compound	space group	theory	unit cell volume [Å³]	number of atoms in the cell	volume per atom [Å³]
SnZnCa₂N	P4/mmm	GGA-PBEsol	99.47	5	19.89